| Compound | Symmetry | Method | Remark | Result |
|---|---|---|---|---|
| Ta2GaAl | C2, monoclinic | r2SCAN meta-GGA | - | cell volume 130.7 Å³; number of formula units Z 2 |
| Pb4Ge3Sn | P3m1, trigonal | DFT (PBEsol) | - | cell volume 264.1 Å³; number of formula units Z 1; volume per atom 33.01 Å³ |
| BaAl4Se7 | Pc, monoclinic | optB86b-vdW | - | cell volume 630.2 Å³; number of atoms in the cell 24 |
| Li2MgCdN2 | R3m | DFT-LDA | - | cell volume (hexagonal axes) 197.4 Å³; number of formula units Z 3 |
| hexagonal YH3O3 | - | DFT (PBE) | - | cell volume (14 atoms) 123.8 Å³ |
| Fe3V5O12 | R3, rhombohedral | r²SCAN+U | - | cell volume (hexagonal axes, Z = 3) 608.4 Å³ |
| In2AlGaSe4 | P1, triclinic | DFT (PBEsol) | - | cell volume 206.2 Å³; number of formula units Z 1 |
| ErCu4Ag | F-43m, cubic | r2SCAN meta-GGA | - | cell volume (Z = 4) 349.0 Å³ |
| PdAuSn8 | C222, orthorhombic | PET-OMAD-S (machine-learned potential) | - | cell volume (20 atoms) 482.6 Å³ |
| Ag7In24GeBAs16Se15 | Cm, monoclinic | HSEsol | - | cell volume (Z = 2) 3478 Å³ |
| EuSnSeTe | R-3m | r2SCAN meta-GGA | - | cell volume (hexagonal axes) 749.6 Å³; number of formula units Z 6 |
| Na4B2O5 | C2/c | MACE-MPA-0 (machine-learned potential) | - | cell volume 524.7 Å³; number of formula units Z 4 |
| Cu15Fe3Sc16AlTiO38N | P3, trigonal | r²SCAN+U | - | cell volume (Z = 1) 921.7 Å³ |
| Co2WSi6 | C222, orthorhombic | r2SCAN meta-GGA | - | cell volume 222.2 Å³; number of atoms in the cell 18 |
| ScInGa2O6 | R3, rhombohedral | DFT (PBEsol) | - | cell volume (hexagonal axes, Z = 3) 331.8 Å³ |
| SrFe2O6 | P63/mcm | MACE-MPA-0 (machine-learned potential) | not the ground state | cell volume 246.4 Å³; number of formula units Z 2; volume per atom 13.69 Å³ |
| Sc4InN5 | I4/mmm | BLYP | - | cell volume 244.4 Å³; number of formula units Z 2 |
| Mn5(SO3)2(SO4)(OH)4·2H2O | P2_1/m, monoclinic | r²SCAN+U | - | cell volume (64 atoms) 692.5 Å³; volume per atom 10.82 Å³ |
| BaW3N6 | P6_3/m, hexagonal | r2SCAN meta-GGA | - | cell volume 310.6 Å³; number of formula units Z 2 |
| YbAl2Ge2 | P-3m1, trigonal | PET-OMat-S (machine-learned potential) | doubtful: it relaxed to a cell whose proportions differ from the given one's by over 8% | cell volume (5 atoms) 102.9 Å³; volume per atom 20.57 Å³ |
| Mo2SeS3 | P3m1 | r²SCAN+rVV10 | - | cell volume (6 atoms) 112.0 Å³ |
| CoCuIn | P63/mmc | DFT (PBE) | - | cell volume 88.33 Å³; number of atoms in the cell 6; volume per atom 14.72 Å³ |
| La2Ge3 | P-1, triclinic | r2SCAN meta-GGA | - | cell volume 506.4 Å³; number of atoms in the cell 20; volume per atom 25.32 Å³ |
| Sc6Al2O | Fm-3m, cubic | r2SCAN meta-GGA | - | cell volume 691.2 Å³; number of atoms in the cell 36; volume per atom 19.20 Å³ |